DFT results

P1 Se2 Y3 [Immm] by r²SCAN -> energy above hull 3 meV/atom, cohesive energy 5.51 eV/atom, states at Fermi level 0.36 per eV per atom, unenhanced Sommerfeld coefficient 5.10 mJ/(mol K²), density 5.34 g/cm³
Ba1 Ca2 La1 [R3m] by r²SCAN -> energy above hull 58 meV/atom, cohesive energy 2.48 eV/atom, states at Fermi level 0.45 per eV per atom, unenhanced Sommerfeld coefficient 4.28 mJ/(mol K²), density 3.19 g/cm³
Ag3Sn4 [C2/m] by r²SCAN -> energy above hull 108 meV/atom, cohesive energy 2.99 eV/atom, states at Fermi level 0.35 per eV per atom, unenhanced Sommerfeld coefficient 5.81 mJ/(mol K²), density 8.08 g/cm³, formation energy with spin-orbit coupling 0.110 eV/atom
amorphous Co72B28 by r²SCAN (remark: a learned potential made the glass) -> vibrational entropy at 300 K 2.81 k_B per atom, zero-point energy 53.5 meV/atom
Ni2 P1 Pd1 [Cmcm] by r²SCAN -> energy above hull 0.0 meV/atom, cohesive energy 4.68 eV/atom, states at Fermi level 0.41 per eV per atom, unenhanced Sommerfeld coefficient 3.88 mJ/(mol K²), density 8.94 g/cm³
Ba1 Pt5 Sr3 [Pbcm] by PET-MAD, harmonic, at constant volume, on a structure that the potential relaxed and DFT didn't -> harmonic heat capacity at 298 K by a learned potential 220.5 J/(mol K)
D019 Fe<sub>3</sub>Ga [P6<sub>3</sub>/mmc], +1% uniaxial strain parallel to [0001] by PBEsol+DMFT -> electronic heat capacity coefficient γ 83.20 mJ/(mol K²)
Ge2 Ru3 Sc3 Si1(10-10) surface [P-62m], slab thickness = 6.0 Å by PBEsol+DMFT -> electronic heat capacity coefficient γ 18.153 mJ/(mol K²)